Calculated properties

Rb<sub>3</sub>BiPa<sub>2</sub>O<sub>9</sub> [P-3m1] by DFT (r2SCAN) → E<sub>hull</sub> 0.0 meV per atom, E<sub>coh</sub> 5.53 eV atom⁻¹, crystallographic density D<sub>x</sub> 7.34 g/cm³, energy of formation including the spin-orbit interaction -2.656 eV atom⁻¹
neodymium ditelluride [P4/nmm] by r²SCAN+rVV10 → absorption cross section per unit volume of a small sphere in water from 400 to 700 nm 11 μm²/μm³, absorption cross section per unit volume of a small sphere in water from 700 to 1350 nm 12 μm²/μm³
KRhTe2 [R-3m], carriers: electrons by PBEsol, with the gap widened to HSE06's → high-frequency dielectric constant with the band gap corrected to the HSE06 value 13.3, static permittivity ε<sub>s</sub> (HSE06-corrected band gap) 15.4
Ba<sub>2</sub>Ta<sub>2</sub>O<sub>7</sub> [Cmcm], hole transport by r²SCAN with spin–orbit coupling → Seebeck coefficient S at T = 900 K and doping concentration 1e+18 cm⁻³ 832 uV/K, Seebeck coefficient S at T = 900 K and doping concentration 1e+19 cm⁻³ 633 uV/K, Seebeck coefficient S at T = 900 K and doping concentration 1e+20 cm⁻³ 436 uV/K, Seebeck coefficient S at T = 900 K and doping concentration 1e+21 cm⁻³ 243 uV/K
Ag2CdSnSTe3 [Cm], Cm order with 50% unlike pairs by DFT-LDA (remark: doubtful: it includes the strain energy of another functional's geometry) → E<sub>form</sub> -0.15 eV atom⁻¹
amorphous Zr92Hf8 oxide by r²SCAN+rVV10 (remark: a learned potential made the glass) → Cahill–Pohl κ<sub>min</sub> at 300 K 1.1 W/mK, high-T Cahill-Watson-Pohl minimum thermal conductivity 1.3 W/mK, v<sub>L</sub> 5.95 km s⁻¹, transverse sound velocity 3.13 km s⁻¹
YWMnSi<sub>2</sub> [I-4m2] by DFT (r2SCAN) → net magnetic moment μ 0.52 Bohr magnetons per atom
FeTa<sub>2</sub>S<sub>6</sub> [Cm] by r²SCAN+rVV10 → effective mass of electrons in the layer plane 1.5 m0, m<sub>e</sub>* (DOS) 3.7 m0, effective density of states for electrons at T = 300 K 1.8e+20 per cm³, splitting between the lowest and second-lowest conduction bands 0.00 eV, hole effective mass 2.9 m0, in-plane hole effective mass 2.1 m0
PdHg(111)/ErNiSb(110) by r²SCAN+rVV10 with HSE06 band edges (remark: this method failed a lab check: a barrier's change between two metals on one substrate; 4f levels left out) → Schottky barrier Φ<sub>n</sub> 0.27 eV, Schottky barrier Φ<sub>p</sub> 0.13 eV
Ag16Cu8RhP7Se32 [P1] by DFT (r2SCAN) → cell volume per atom 22.9 Å³ per atom
BaZrSe3 [C2221] by r²SCAN+rVV10 → 5p-projected electron count per Ba site in the occupied bands 6.0, centroid of the occupied Ba 5p PDOS (E<sub>F</sub> = 0) -13.56 eV, 4d-projected electron count per Zr site in the occupied bands 2.8, 4p-projected electron count per Se site in the occupied bands 4.8, centroid of the occupied Se 4p PDOS (E<sub>F</sub> = 0) -2.45 eV
LaPd<sub>3</sub>(100) on top of PbS(100) by r²SCAN+rVV10 (remark: this method failed a lab check: work of separation) → work of separation W<sub>sep</sub> 1.63 J m-2
Mg<sub>7</sub>In<sub>2</sub>Ga<sub>2</sub> [C2/m] by DFT (r2SCAN) → mean Bader charge on magnesium atoms 1.23 e, mean Bader charge on indium atoms -1.37 e, mean Bader charge on gallium atoms -2.94 e
AgCuZnSnTe<sub>4</sub> [I-4], tellurium vacancy, in the growth that favours it most by r²SCAN+rVV10 with HSE06 band edges (remark: further charges may be stable) → formation energy for E<sub>F</sub> in the middle of the band gap 1.76 eV
Rb<sub>2</sub>AuI [P4/mmm], on the lattice of Rb2AuBr by hybrid DFT (HSE06) → average nearest-neighbor distance ⟨d<sub>NN</sub>⟩ 3.608 Å, avg. NN distance at the I site (8 neighbors) 3.668 Å
CaMnIrSi<sub>2</sub> [I-4m2] by DFT (r2SCAN) → absorption cross section per unit volume of a small sphere in water from 400 to 700 nm 16 μm²/μm³, absorption cross section per unit volume of a small sphere in water from 700 to 1350 nm 6.1 μm²/μm³
Cu<sub>2</sub>ZnSnSe<sub>3</sub>S [Cm] by DFT (r2SCAN) → nearest-neighbour bond length d(Cu–S) 2.27 Å, nearest-neighbour bond length d(Zn–S) 2.36 Å, nearest-neighbour bond length d(Cu–Se) 2.42 Å, nearest-neighbour bond length d(Sn–S) 2.48 Å
KAgAlF6 [C2] by DFT (PBEsol) → cell volume per atom 15.9 Å³ per atom
MnCu<sub>5</sub> [Cmmm] by DFT (r2SCAN) → free-carrier plasma energy without interband screening 7.24 eV, lowest bare plasma energy over all polarisations 6.92 eV, position of the lowest plasmon resonance 10.80 eV, −ε<sub>1</sub>/ε<sub>2</sub> at 633 nm 0.48, fraction of incident sunlight absorbed by an opaque specimen 30 %, VLT (10 nm film) 32 %
VZr<sub>3</sub>Se<sub>5</sub>Te<sub>3</sub> [P3m1], on the lattice of VPt3Se5Te3 by HSE03 → largest local spin magnetic moment μ<sub>spin</sub> 1.931 μ_B
Cu<sub>2</sub>MgSn<sub>3</sub>S<sub>8</sub> [R-3m] by DFT (r2SCAN) → static dielectric constant 14.4
NiVF6 [P-1] by GW (G0W0@r²SCAN) → calculated band gap E<sub>g</sub> 2.85 eV
BaRhZn3 [Imma] by DFT (r2SCAN) → absorptive part of the interband relative permittivity at 3 eV 8.8, absorptive part of the interband relative permittivity at 5 eV 5.5
Sr2PdPt3Bi4 [P-4m2] by r²SCAN+rVV10 → EFG V<sub>zz</sub> (Sr) 0.62 ×10²¹ V/m², strontium electric field gradient (EFG) asymmetry parameter 0.88, magnitude of the Sr quadrupole coupling constant 4.57 MHz, highest Sr NQR frequency 0.712 MHz, EFG V<sub>zz</sub> (Pd) 0.28 ×10²¹ V/m², palladium electric field gradient (EFG) asymmetry parameter 0.00
ditantalum boride [I4/mcm] by DFT (r2SCAN) → absorptive part of the interband relative permittivity at 0.5 eV 40, absorptive part of the interband relative permittivity at 0.75 eV 30, absorptive part of the interband relative permittivity at 1 eV 26, absorptive part of the interband relative permittivity at 1.25 eV 25, absorptive part of the interband relative permittivity at 1.5 eV 23, absorptive part of the interband relative permittivity at 2 eV 20
La<sub>2</sub>TiPt<sub>4</sub>Si<sub>3</sub> [P-4m2] by DFT (r2SCAN) → real part of the relative permittivity at 633 nm 2.5, imaginary part of the dielectric function at 633 nm 15
CdCl<sub>2</sub>(0001)/NaInS<sub>2</sub>(10-11) heterojunction by r²SCAN+rVV10 with HSE06 band edges → valence band offset E<sub>v</sub>(film) − E<sub>v</sub>(substrate) -3.07 eV, conduction band offset E<sub>c</sub>(film) − E<sub>c</sub>(substrate) -1.01 eV
LaNi2Cu [R3m] by DFT (r2SCAN) → resistivity × MFP, worst axis 22.1 ×10⁻¹⁶ Ω m²
C<sub>22</sub>H<sub>26</sub>F<sub>4</sub>I<sub>2</sub>N<sub>4</sub>O<sub>2</sub> [P-1] by r²SCAN+rVV10 → stiffness coefficient c<sub>44</sub> 10.5 GPa, stiffness coefficient c<sub>55</sub> 13.0 GPa, stiffness coefficient c<sub>66</sub> 4.1 GPa, stiffness coefficient c<sub>14</sub> -5.3 GPa, stiffness coefficient c<sub>15</sub> 4.1 GPa, stiffness coefficient c<sub>16</sub> -1.1 GPa
GaAs<sub>0.125</sub>P<sub>0.5</sub>Sb<sub>0.375</sub>/AlAs<sub>0.8125</sub>P<sub>0.0625</sub>Sb<sub>0.125</sub> heterojunction (substrate: GaAs(001)) by HSE06 with spin–orbit coupling → conduction band offset E<sub>c</sub>(second layer) − E<sub>c</sub>(first layer) -0.317 eV, valence band offset E<sub>v</sub>(first layer) − E<sub>v</sub>(second layer) 0.602 eV, calculated bandgap of the first layer 1.344 eV, calculated bandgap of the second layer 1.629 eV
AlOCl/In2Se3-tet van der Waals heterostructure by r²SCAN+rVV10 with HSE06 band edges (remark: this method failed a lab check: barrier for holes) → valence band offset E<sub>v</sub>(bottom layer) − E<sub>v</sub>(top layer) 3.41 eV
Cu2GaAlS4 [I-42m] by hybrid DFT (HSE06) → ion-clamped dielectric constant 5.88, index of refraction 2.43, birefringence Δn 0.057, sub-gap reflectivity R 0.173, α<sub>el</sub> 21.8 Å³ per formula unit